Simulation summary

1. Ag₃AlZn₂ [Cmmm, No. 65]: r2SCAN meta-GGA mean Bader basin volume (Ag) 19.1 Å³, mean Bader basin volume (Zn) 13.1 Å³, mean Bader basin volume (Al) 10.5 Å³
2. AgCsTe₂ [C2/m, No. 12]: r²SCAN+rVV10 mean Bader basin volume (Cs) 38.1 Å³, mean Bader basin volume (Ag) 23.1 Å³, mean Bader basin volume (Te) 42.3 Å³
3. F₈NiSr₂ [C2/m, No. 12]: r²SCAN+U mean Bader basin volume (Sr) 16.5 Å³, mean Bader basin volume (Ni) 6.0 Å³, mean Bader basin volume (F) 15.1 Å³
4. CPSe₂Y₄ [P2/m, No. 10]: r2SCAN meta-GGA mean Bader basin volume (Y) 15.1 Å³, mean Bader basin volume (C) 22.9 Å³, mean Bader basin volume (P) 29.2 Å³, mean Bader basin volume (Se) 31.2 Å³
5. magnesium silicon diphosphide [Pna2₁, No. 33]: r2SCAN meta-GGA mean Bader basin volume (Mg) 6.8 Å³, mean Bader basin volume (Si) 8.8 Å³, mean Bader basin volume (P) 34.1 Å³
6. Au₆HfMn [C2/m, No. 12]: r2SCAN meta-GGA mean Bader basin volume (Hf) 12.6 Å³, mean Bader basin volume (Mn) 11.5 Å³, mean Bader basin volume (Au) 19.3 Å³
7. CuSnTiZn [Pmmm, No. 47]: r2SCAN meta-GGA mean Bader basin volume (Ti) 11.2 Å³, mean Bader basin volume (Cu) 15.3 Å³, mean Bader basin volume (Zn) 15.4 Å³, mean Bader basin volume (Sn) 21.6 Å³
8. RhPd2Cu [R3m]: r2SCAN meta-GGA mean Bader basin volume (Rh) 14.6 Å³, mean Bader basin volume (Pd) 14.8 Å³, mean Bader basin volume (Cu) 11.6 Å³